First-principles data

Q: What does diffusion Monte Carlo on cohesion (with LDA's fixed nodes) give for tetragonal LiAlTe2 (lithium aluminum telluride) in I-42d?
A: The DMC cohesive energy is 3.42 eV per atom.

Task: estimate the diffusion Monte Carlo on cohesion (with LDA's fixed nodes) result for T2-MgAl2C2 in P-3m1.
Answer: DMC cohesive energy 4.94 eV per atom